{"formula": "orthorhombic KBiRe2O6 (potassium bismuth rhenium oxide)", "sg": "Pmn21, No. 31", "case": "(101) surface", "xc": "r2SCAN+rVV10", "remark": "may be polar", "surface energy [J/m²]": 0.9}
{"formula": "trigonal YRu2O6 (yttrium ruthenium oxide)", "sg": "P-31m, No. 162", "case": "(11-22) surface", "xc": "r2SCAN", "surface energy [J/m²]": 1.3}
{"formula": "skutterudite Sn3Ir2Te3(0001) surface", "sg": "R-3, No. 148", "xc": "r2SCAN", "surface energy [J/m²]": 0.9}
{"formula": "cubic Sc3ZrN4 (scandium zirconium nitride)", "sg": "Pm-3m, No. 221", "case": "(100) surface", "xc": "r2SCAN", "surface energy [J/m²]": 1.5}
{"formula": "cubic Fr2ScAgCl6 (francium scandium silver chloride)", "sg": "Fm-3m, No. 225", "case": "(110) surface, 7.3 Å thick", "xc": "r2SCAN", "surface energy [J/m²]": 0.2}
{"formula": "BaCuSi", "sg": "P213", "case": "(001) surface, 6.5 Å film", "xc": "r2SCAN", "surface energy [J/m²]": 0.7}
{"formula": "tetragonal Al2SeS2(110) surface", "sg": "I41md, No. 109", "xc": "r2SCAN", "surface energy [J/m²]": 0.5}
{"formula": "LaFeSn3", "sg": "I4mm", "case": "(100) surface, 9.3 Å film", "xc": "vdW-DF2", "remark": "doubtful: it includes the strain energy of another functional's geometry", "surface energy [J/m²]": 0.4}
{"formula": "tetragonal Pt12Si5 (platinum silicide)", "sg": "I4/m, No. 87", "case": "(101) surface", "xc": "r2SCAN", "remark": "perhaps lowered by a distortion", "surface energy [J/m²]": 1.3}
{"formula": "orthorhombic Bi2TeO6(131) surface", "sg": "Cmce, No. 64", "case": "terminated by 2 O over 3 O", "xc": "r2SCAN", "surface energy [J/m²]": 0.9}
{"formula": "cubic Mn3CoSi (manganese cobalt silicide)", "sg": "P213, No. 198", "case": "(211) surface", "xc": "r2SCAN", "surface energy [J/m²]": 2.0}
{"formula": "monoclinic RhSi3P3(101) surface", "sg": "P21, No. 4", "case": "terminated by Si over 2 P", "xc": "r2SCAN", "surface energy [J/m²]": 1.3}